Calculated properties

formula & symmetry & functional & result \\
\hline
tin tantalum oxide Sn2Ta2O9 & No. 10 & r²SCAN & cell volume (Z = 1) 179.0 Å³ \\
inverse spinel Mg2SnO4 & No. 74 & GGA-PBE & unit cell volume (Z = 4) 334.8 Å³ \\
Pb4Sn2S2TeSe3 & No. 5 & AM05 & unit cell volume 666.3 Å³; number of atoms in the cell 24; volume per atom 27.76 Å³ \\
Cs2Ta2Te3S3 & No. 5 & r2SCAN+rVV10 & unit cell volume 651.0 Å³; number of formula units Z 2 \\
Co-Cu-Al compound CoCuAl6 & No. 187 & GGA-PBEsol & volume of the unit cell 115.8 Å³; number of atoms in the cell 8 \\
covellite CuS & P63/mmc & r2SCAN+rVV10 & unit cell volume (12 atoms) 198.6 Å³ \\
magnesium zinc oxide MgZn3O4 & No. 221 & r²SCAN & volume of the unit cell 76.96 Å³; number of formula units Z 1 \\
zinc manganese oxide ZnMn4O8 & No. 166 & WC & volume of the unit cell (hexagonal axes) 414.6 Å³; number of atoms in the cell 39 \\